{"compound": "Ta₃MoCo₂Cu₂", "space_group": "P4mm", "method": "PBEsol+SOC", "remark": "another spin order may be lower", "magnetic moment [μB/formula unit]": 1.56}
{"compound": "Ba₃NiFe₂O₉", "space_group": "P6₃/mmc", "method": "r2SCAN meta-GGA", "magnetic moment [μB/formula unit]": 0.00}
{"compound": "hexagonal perovskite BaNiO₃", "method": "r2SCAN+U", "magnetic moment [μB/formula unit]": 0.00}
{"compound": "TlInV4O9", "space_group": "C2/m", "method": "r2SCAN meta-GGA", "remark": "another spin order may be lower", "magnetic moment [μB/formula unit]": 4.00}
{"compound": "Zr₃SnN", "space_group": "Pm-3m", "method": "r2SCAN meta-GGA", "remark": "the magnetic order is undecided", "magnetic moment [μB/formula unit]": 1.88}
{"compound": "VMn₇C₂", "space_group": "P4/mmm", "method": "GGA-PBEsol", "remark": "doubtful", "magnetic moment [μB/formula unit]": 0.27}
{"compound": "Sr₄MnOsO₈", "space_group": "Cmmm", "method": "PBE+U", "remark": "another spin order may be lower", "magnetic moment [μB/formula unit]": 0.99}
{"compound": "PrSCl", "space_group": "P4/nmm", "method": "B3LYP", "remark": "another spin order may be lower", "magnetic moment [μB/formula unit]": 2.00}
{"compound": "VAlF₅", "space_group": "Immm", "method": "r2SCAN meta-GGA", "magnetic moment [μB/formula unit]": 3.00}
{"compound": "Mn₂Rh", "space_group": "I4/mmm", "method": "r2SCAN meta-GGA", "magnetic moment [μB/formula unit]": 0.00}
{"compound": "Ru₅Al₃", "space_group": "Cmmm", "method": "r2SCAN meta-GGA", "magnetic moment [μB/formula unit]": 0.00}
{"compound": "Mn₅Ga", "space_group": "Cmmm", "method": "r2SCAN meta-GGA", "remark": "doubtful; other calculations of this phase find no net moment", "magnetic moment [μB/formula unit]": 2.37}
{"compound": "Hf3Tc2Pd", "space_group": "P4/mmm", "method": "r2SCAN meta-GGA", "magnetic moment [μB/formula unit]": 0.00}
{"compound": "YAu₆In", "space_group": "Pmm2", "method": "GGA-PBE", "magnetic moment [μB/formula unit]": 0.00}
{"compound": "Eu₆Ir₆P₁₇", "space_group": "I-43m", "method": "PBE+U", "remark": "another spin order may be lower", "magnetic moment [μB/formula unit]": 41.15}
{"compound": "HgPtTe₂Cl₂", "space_group": "P-3m1", "method": "r2SCAN+rVV10", "magnetic moment [μB/formula unit]": 0.00}